{"compound": "Pb2PNbO6", "space_group": "Pmm2", "method": "MACE-MPA-0 (machine-learned potential)", "cell volume V [Å³]": 153.4, "number of formula units Z": 1}
{"compound": "tantalum platinum telluride TaPtTe3", "space_group": "P2_1/m", "method": "r2SCAN+rVV10", "cell volume V (Z = 2) [Å³]": 242.3}
{"compound": "intermetallic Li2HgPb", "space_group": "P4/mmm", "method": "r2SCAN+rVV10", "cell volume V (Z = 1) [Å³]": 78.36}
{"compound": "HgZn6Se7", "space_group": "R3m", "method": "HSE", "cell volume V (hexagonal axes) [Å³]": 1007, "number of formula units Z": 3}